DFT results

CaZr2Ir2 [P4/mbm, No. 127]
functional: r2SCAN meta-GGA
volume of the conventional unit cell: 202.5 Å³
number of atoms in the cell: 10

CuTiGe [P63mc]
functional: r2SCAN meta-GGA
volume of the conventional unit cell (6 atoms): 86.01 Å³

chalcopyrite MnGeAs2
functional: r2SCAN meta-GGA
volume of the conventional unit cell (Z = 4): 375.2 Å³

Rb2YSbTe4 [P2/m, No. 10]
functional: r2SCAN meta-GGA
volume of the conventional unit cell (Z = 1): 302.1 Å³
volume per atom: 37.76 Å³

CaZn2O3 [Immm, No. 71]
functional: HSE06 hybrid DFT
volume of the conventional unit cell (Z = 2): 138.9 Å³
volume per atom: 11.57 Å³

YNi4Al [Cmmm, No. 65]
functional: DFT-LDA
volume of the conventional unit cell: 158.7 Å³
number of atoms in the cell: 12

Be2Ge3O8 [C2/m]
functional: r2SCAN meta-GGA
volume of the conventional unit cell: 688.0 Å³
number of atoms in the cell: 78
volume per atom: 8.820 Å³

Ti5Ga3 [Cmmm, No. 65]
functional: r2SCAN meta-GGA
volume of the conventional unit cell (16 atoms): 253.7 Å³
volume per atom: 15.86 Å³